DFT results

Sr4Pd4Si (space group P42/n) by DFT-r2SCAN → absorption of a small sphere in water (400 to 700 nm) 33 μm²/μm³, absorption of a small sphere in water (700 to 1350 nm) 6.8 μm²/μm³
Mg3Ir (space group P63/mmc) by DFT-r2SCAN → absorption of a small sphere in water (400 to 700 nm) 19 μm²/μm³, absorption of a small sphere in water (700 to 1350 nm) 5.7 μm²/μm³
Mg2Ag2Zn3 (space group C2/m) by DFT-r2SCAN → absorption of a small sphere in water (400 to 700 nm) 13 μm²/μm³, absorption of a small sphere in water (700 to 1350 nm) 2.5 μm²/μm³
Sc8P3Se4 (space group C2/m) by DFT-r2SCAN → absorption of a small sphere in water (400 to 700 nm) 19 μm²/μm³, absorption of a small sphere in water (700 to 1350 nm) 13 μm²/μm³
Ba2Al7Ge (space group P-4m2) by DFT-r2SCAN → absorption of a small sphere in water (400 to 700 nm) 11 μm²/μm³, absorption of a small sphere in water (700 to 1350 nm) 4.4 μm²/μm³
Ca5Rh19P12 (space group P-62m) by DFT-r2SCAN → absorption of a small sphere in water (400 to 700 nm) 14 μm²/μm³, absorption of a small sphere in water (700 to 1350 nm) 4.8 μm²/μm³
CeRhGe (space group Pnma) by DFT-r2SCAN → absorption of a small sphere in water (400 to 700 nm) 12 μm²/μm³, absorption of a small sphere in water (700 to 1350 nm) 4.5 μm²/μm³
Y3BC3 (space group Cmcm) by DFT-r2SCAN → absorption of a small sphere in water (400 to 700 nm) 13 μm²/μm³, absorption of a small sphere in water (700 to 1350 nm) 5.5 μm²/μm³